Computed values

FeNi$_2$B$_2$ (C2/m); r2SCAN (remark: another spin order may be lower); magnetic moment per formula unit 2.36 μB
Zr$_3$N (P6$_3$22); r2SCAN; magnetic moment per formula unit 0.00 μB
MnIr$_2$Au (Pmm2); r2SCAN (remark: not the ground state); magnetic moment per formula unit 3.24 μB
CuMnRh$_2$O$_5$ (P-6m2); r²SCAN+U (remark: the magnetic order is undecided); magnetic moment per formula unit 0.00 μB
Ba$_4$RuCoO$_8$ (Cmmm); r2SCAN; magnetic moment per formula unit 0.00 μB
LaCuSn (P6$_3$/mmc); r²SCAN+rVV10; magnetic moment per formula unit 0.00 μB
KGaTe$_2$ (I-42d); HSE06; magnetic moment per formula unit 0.00 μB
Sc2MoMn (P4mm); r2SCAN; magnetic moment per formula unit 1.7 μB
Sr$_4$NpN$_4$ (C2/m); r²SCAN+rVV10; magnetic moment per formula unit 0.00 μB
Co$_3$Pt$_4$Cu$_5$ (P3m1); PBEsol (remark: another spin order may be lower); magnetic moment per formula unit 5.69 μB
CuInTeS (I212121); r²SCAN+rVV10; magnetic moment per formula unit 0.00 μB
YMgIr (Pnma); r2SCAN; magnetic moment per formula unit 0.00 μB
ZnO (I-43m); HSE06; magnetic moment per formula unit 0.00 μB
K4CuP2 (R-3m); PBEsol (remark: another spin order may be lower); magnetic moment per formula unit 0.99 μB
Pr$_3$Ge$_2$Br (P-3m1); r²SCAN+rVV10 (remark: 4f moments left out); magnetic moment per formula unit 0.00 μB
Ba$_2$MnUO$_6$ (Fm-3m); r2SCAN; magnetic moment per formula unit 5.0 μB
Mn2CoGa (F-43m); HSE06; magnetic moment per formula unit 10.06 μB
Li$_2$InSb (Fm-3m); HSE06; magnetic moment per formula unit 0.00 μB
CrCl3 (C2/m); r²SCAN-L; magnetic moment per formula unit 3.0 μB
Sr$_3$Li$_2$Fe$_2$O$_5$Se$_2$ (I4/mmm); HSE06 (remark: another spin order may be lower); magnetic moment per formula unit 10.00 μB
TiNbRu$_2$ (Pm-3m); r2SCAN; magnetic moment per formula unit 0.00 μB
YCu3(OH)6Cl3 (P-3m1); r2SCAN; magnetic moment per formula unit 0.00 μB
CoNb2O6 (C2/m); PBEsol+SOC (remark: other calculations of this phase find no net moment); magnetic moment per formula unit 3.00 μB
Mn2FeF6 (Pnnm); r²SCAN+U; magnetic moment per formula unit 0.00 μB
BeGe$_2$F$_6$ (C2); r²SCAN+rVV10; magnetic moment per formula unit 0.00 μB
La$_6$CoBr$_{10}$ (P-1); r²SCAN+rVV10; magnetic moment per formula unit 0.00 μB
NaTi$_2$Nb$_2$N$_5$ (C2/m); r2SCAN; magnetic moment per formula unit 0.00 μB
Ti$_2$ZnGa (P4/mmm); r2SCAN; magnetic moment per formula unit 0.00 μB
RhCo$_3$ (Imm2); PBEsol (remark: another spin order may be lower); magnetic moment per formula unit 5.51 μB
ilmenite CdTiO$_3$; r²SCAN+rVV10; magnetic moment per formula unit 0.00 μB
Cr$_2$Co$_3$Ir$_3$ (Fmmm); r2SCAN (remark: doubtful; another spin order may be lower); magnetic moment per formula unit 0.89 μB
elpasolite Cs$_2$NaEuF$_6$; r2SCAN; magnetic moment per formula unit 6.0 μB